First-principles data

Calculations on RuLiO3 (space group P21/m, No. 11) with r²SCAN+rVV10 yield a volume of the conventional unit cell (10 atoms) of 111.8 Å³.
Calculations on MnCrNb2 (space group Fm-3m, No. 225) with r²SCAN yield a unit cell volume of 230.5 Å³ and a number of formula units Z of 4.
With r²SCAN, we obtain for ZrTaFe2Ir2Ga2 (space group P-4m2) a unit cell volume (8 atoms) of 116.4 Å³.
With SCAN+rVV10, we obtain for MgCd2SSe2 (space group P-3m1, No. 164) a unit-cell volume of 126.0 Å³, a number of atoms in the cell of 6 and a volume per atom of 20.99 Å³.
Calculations on ScYSb (space group P4/nmm, No. 129) with GGA-PBEsol yield a conventional cell volume (Z = 2) of 148.4 Å³.
With SevenNet-l3i5 (machine-learned potential), we obtain for SrBaZr2O6 (space group Pmm2) a conventional cell volume of 151.4 Å³, a number of atoms in the cell of 10 and a volume per atom of 15.14 Å³.
With HSE, we obtain for La12Nb3ReO28 (space group Pm) a unit-cell volume of 661.8 Å³, a number of atoms in the cell of 44 and a volume per atom of 15.04 Å³.
With LDA, we obtain for CsHBr2 (space group I4/mcm, No. 140) a unit cell volume (Z = 4) of 493.2 Å³.
Calculations on FeCo6Ni5 (space group Immm) with MEAM (force field) yield a unit cell volume of 266.5 Å³, a number of atoms in the cell of 24 and a volume per atom of 11.10 Å³.
With B1WC, we obtain for VAlO4 (space group F-43m, No. 216) a unit cell volume of 497.0 Å³, a number of formula units Z of 4 and a volume per atom of 20.71 Å³.
With r²SCAN, we obtain for LuPt2Al (space group P63/mmc) a unit cell volume of 143.5 Å³ and a number of formula units Z of 2.
With GGA-PBEsol, we obtain for ordered Zn0.75Hg0.25S0.5Te0.5 (space group P3m1, No. 156) a unit cell volume (8 atoms) of 199.7 Å³ and a volume per atom of 24.96 Å³.
With GGA-PBE, we obtain for ε-FeSi-type NiSi a volume of the conventional unit cell of 92.28 Å³ and a number of atoms in the cell of 8.
With r²SCAN, we obtain for NbTi3C (space group C2/m, No. 12) a volume of the conventional unit cell of 298.4 Å³, a number of formula units Z of 4 and a volume per atom of 14.92 Å³.
Calculations on zinc-blende BeSe (space group F-43m, No. 216) with GGA-PBEsol yield a unit cell volume of 135.4 Å³ and a number of atoms in the cell of 8.
With HSE, we obtain for MgPt3O6 (space group Cmmm) a unit-cell volume (20 atoms) of 221.0 Å³.
Calculations on Pd2LaMgGe2 (space group P-3m1, No. 164) with r²SCAN yield a volume of the unit cell (Z = 1) of 116.9 Å³.
Calculations on SrIrCu3 (space group Cmcm) with r²SCAN yield a unit cell volume of 341.0 Å³, a number of atoms in the cell of 20 and a volume per atom of 17.05 Å³.
With r²SCAN, we obtain for Ca3BaSbTe2Cl (space group Immm, No. 71) a cell volume V of 553.7 Å³ and a number of formula units Z of 2.
With r²SCAN+D3(BJ), we obtain for BiCaO3 (space group R-3, No. 148) a unit cell volume (hexagonal axes) of 449.4 Å³ and a number of atoms in the cell of 30.
With r²SCAN, we obtain for Zn12Sr (space group Fm-3c, No. 226) a unit cell volume (Z = 8) of 1695 Å³.
Calculations on SnSrBa2Se4 (space group P2/m, No. 10) with r²SCAN+rVV10 yield a cell volume V of 259.0 Å³ and a number of formula units Z of 1.
With GGA-PBE, we obtain for HfTa2Nb3N6 (space group Cm) a unit-cell volume of 264.3 Å³, a number of atoms in the cell of 24 and a volume per atom of 11.01 Å³.
With GGA-PBEsol, we obtain for GaCoRuTi (space group F-43m, No. 216) a unit cell volume (16 atoms) of 204.9 Å³.